We ran HSE06 on Na4CuO3 [Cc] (remark: the magnetic order is undecided) and found that its net magnetic moment is 1.00 μB/formula unit.
When NiAlCl6 [C2/m] is calculated with HSEsol (remark: another spin order may be lower), the magnetic moment per formula unit is 1.00 μB.
We ran r2SCAN+rVV10 on KSbBr4 [Pnna] and found that its total spin moment per formula unit is 0.00 μB.
We ran r2SCAN on Mn2FeGe [F-43m] (remark: other calculations of this phase find no net moment) and found that its magnetic moment per formula unit is 8.11 μB.